Computed values

Crystal  Symmetry  Method  Exfoliation energy of the unrelaxed monolayer [meV/Å²]  Repeat distance per layer in the bulk [Å]  Shortest interlayer contact [Å]
PdAu2F6  P-1  r2SCAN+rVV10  31.2  3.55  2.68
CuScSb2S5  Cmc21  r2SCAN+rVV10  85.6  8.96  3.02